HSE06 run on yttrium oxytelluride (Y₂O₂Te) in P3̄m1, temperature: 300 finished: c-axis κl at T = 300 K obtained by solving the BTE at the HSE06 level = 9.35 W/(m·K)
HSE06 run on O6 Rh2 Te1 in Pnnm, temperature: 300 finished: c-axis κl at T = 300 K obtained by solving the BTE at the HSE06 level = 41.72 W/(m·K)
HSE06 run on 2H-carborundum, temperature: 300 finished: c-axis κl at T = 300 K obtained by solving the BTE at the HSE06 level = 481.47 W/(m·K); vs observed: SiC (6H, P63mc): thermal conductivity = 273 W/(m K) (single crystal, along c, 300 K, semi-insulating)
HSE06 run on Hf1 In2 O5 in Pnma, temperature: 300 finished: c-axis κl at T = 300 K obtained by solving the BTE at the HSE06 level = 2.04 W/(m·K)